tetragonal MgScInS4 [P-4m2, #115] | r²SCAN+rVV10 | magnetic moment: 0.00 μB/formula unit